Computed values

With r2SCAN+rVV10, we obtain for NiGeO2 [P4/nmm] a volume of the unit cell (8 atoms) of 98.13 Å³. Calculations on Cr2VW [Fm-3m, No. 225] with PBEsol yield a volume of the unit cell (Z = 4) of 203.6 Å³. Calculations on B3 aluminium antimonide with LDA yield a unit-cell volume of 227.8 Å³ and a number of atoms in the cell of 8. With r2SCAN+rVV10, we obtain for IPbTeTl [Cmc21, No. 36] a cell volume (Z = 4) of 581.4 Å³. Calculations on P2TaV3 [I4mm, No. 107] with PBEsol yield a cell volume V (12 atoms) of 157.7 Å³. Calculations on CuSe2 [Pnnm] with PBEsol yield a volume of the conventional unit cell of 112.8 Å³ and a number of atoms in the cell of 6. With PBE, we obtain for HfZrO4 (hafnium zirconate) [Pban, No. 50] a cell volume V of 137.3 Å³, a number of atoms in the cell of 12 and a volume per atom of 11.44 Å³. Calculations on Hf5SnSe12 [F222] with PET-OMat-S (machine-learned potential) yield a cell volume V (72 atoms) of 1913 Å³. With AM05, we obtain for antifluorite dipotassium hexachloroplatinate [Fm-3m, No. 225] a cell volume of 954.5 Å³ and a number of atoms in the cell of 36. With PBEsol, we obtain for N4NbTa2V [P-6m2, No. 187] a cell volume (8 atoms) of 81.02 Å³. Calculations on AlN4NbW2 [P3m1, No. 156] with r²SCAN yield a volume of the conventional unit cell of 93.85 Å³ and a number of atoms in the cell of 8. With MACE-MPA-0 (machine-learned potential), we obtain for BrCaClH4O2 [Cm, No. 8] a volume of the unit cell (18 atoms) of 332.3 Å³ and a volume per atom of 18.46 Å³. Calculations on AsCs2HfP [Immm, No. 71] with SevenNet-l3i5 (machine-learned potential) (remark: doubtful: it relaxed to a cell whose proportions differ from the given one's by over 8%) yield a unit-cell volume (Z = 2) of 449.0 Å³. Calculations on Al2Ca4Sb2Se3 [R-3m, No. 166] with r2SCANh yield a conventional cell volume (hexagonal axes) of 896.6 Å³ and a number of formula units Z of 3. With r²SCAN, we obtain for Au7Hf [Fm-3m, No. 225] a unit cell volume of 575.4 Å³ and a number of atoms in the cell of 32. Calculations on LiLu2O6Ta [Pmn21, No. 31] with r²SCAN yield a volume of the unit cell (20 atoms) of 255.0 Å³. With r2SCAN+rVV10, we obtain for AgBCs2Se4 [Pc, No. 7] a cell volume of 493.0 Å³ and a number of formula units Z of 2. Calculations on CoS [P42/mnm] with r²SCAN yield a conventional cell volume of 148.0 Å³, a number of formula units Z of 4 and a volume per atom of 18.50 Å³. With PBEsol, we obtain for MgSiN2 (magnesium silicon nitride) [R-3m, No. 166] a cell volume (hexagonal axes, 12 atoms) of 101.2 Å³. With r²SCAN, we obtain for Au2InSn [Pmmn, No. 59] a conventional cell volume (Z = 2) of 179.9 Å³. With r²SCAN, we obtain for AlMn5 [Cmmm, No. 65] a unit cell volume (12 atoms) of 165.6 Å³. With r²SCAN, we obtain for HfRh2Au [P4/mmm] a unit cell volume of 62.96 Å³ and a number of formula units Z of 1. Calculations on Sn2GeSiO8 [Imm2] with MACE-MPA-0 (machine-learned potential) yield a unit-cell volume (24 atoms) of 257.5 Å³. With r²SCAN, we obtain for Mo2SiO5 [P21/c] a cell volume of 334.1 Å³, a number of formula units Z of 4 and a volume per atom of 10.44 Å³.